compound  symmetry  theory  result
Hf3CrC2N2  P4mm  DFT-PBE  unit cell volume (Z = 1) 92.96 Å³; volume per atom 11.62 Å³
C4H12Br4FeP  F-43m  SevenNet-l3i5+D3(BJ) (machine-learned potential)  unit cell volume (Z = 4) 1280 Å³
Al3PN2  Cmc21  MACE-MPA-0 (machine-learned potential)  unit-cell volume 320.3 Å³; number of atoms in the cell 24; volume per atom 13.35 Å³
MnS2O6F2  P-3  MACE-MPA-0+D3(BJ) (machine-learned potential)  conventional cell volume (11 atoms) 173.6 Å³; volume per atom 15.78 Å³